| Crystal | Space group | Functional | Remark | Result | expt. |
|---|---|---|---|---|---|
| tetragonal Sn4Ag3PdSr2 | P-4m2 | r2SCAN meta-GGA | - | D(E_F) 0.45 per eV per atom | - |
| Ag4OF3 | C2/m | r2SCAN meta-GGA | - | average Bader charge of Ag 0.79 e; average Bader charge of O -0.95 e; average Bader charge of F -0.74 e | - |
| Mo (100)/1L PdSe2 junction | - | r2SCAN+rVV10 with HSE06 band edges | the sheet didn't stay whole; this method failed a lab check: a barrier's change between two contacts, against spectra | Schottky barrier height for electrons 1.35 eV; Schottky barrier height for holes 0.896 eV | - |
| LaPdPtIn | P-6m2 | r2SCAN meta-GGA | - | unscreened Drude plasma frequency ħω_p 4.48 eV; lowest unscreened intraband plasma energy over electric-field directions 3.05 eV; lowest-energy plasmon 11.58 eV; plasmonic figure of merit −ε′/ε″ at 633 nm 0.45; solar absorptivity of the opaque material 40 %; luminous transmittance T_lum for a 10 nm thin film 45 % | - |
| P-6m2 WC(10-10) on F-43m ScNiBi(100) | - | r2SCAN+rVV10 | this method failed a lab check: work of separation | separation work 2.96 J m-2 | - |
| VN | I41md | r2SCAN meta-GGA | - | mean vibrational frequency 476 cm⁻¹; Debye temperature from the mean lattice vibrational frequency 912 K; width of the largest phonon bandgap 35 cm⁻¹; vibrational energy at 0 K 88.4 meV/atom; isochoric specific heat capacity (298 K) 0.502 J/g·K | VN (B1, Fm-3m): Debye temperature 420 K (calorimetric, computed per mole of metal atoms, not per mole of all atoms, low-temperature specific heat) |
| tetragonal ZnIr3Re2 | P4/mmm | DFT-LDA | - | average volume per atom 13.8 Å³ per atom | - |
| tetragonal W2GdNaO8 | I-4 | r2SCAN meta-GGA | - | avg. Bader vol. (Na) 8.1 Å³; avg. Bader vol. (Gd) 14.1 Å³; avg. Bader vol. (W) 10.0 Å³; avg. Bader vol. (O) 14.1 Å³ | - |
| orthorhombic ZnSr2SbP | Cmc2_1 | r2SCAN+rVV10 | - | P_s 33.6 μC/cm²; ferroelectric switching barrier (upper bound) 82.8 meV/atom; potential-well depth of the polar phase (upper limit) 52.6 meV/atom; intrinsic coercive field E_c (upper bound) 42.8 MV/cm; energy difference ΔE (non-polar reference minus polar structure) 52.6 meV/atom | - |
| rhombohedral Mn3LaRa4O12 | R-3m | r2SCAN+U | - | ΔE_f -2.60 eV atom⁻¹ | - |
| cubic MnTeS | F-43m | r2SCAN with spin–orbit coupling | - | magnetocrystalline anisotropy constant 2.77 MJ/m³; E_MAE 1.2 meV per magnetic atom | - |
| rhombohedral Sn3As2Te6 | R-3m | r2SCAN+rVV10 | - | ΔE_f -0.13 eV atom⁻¹ | - |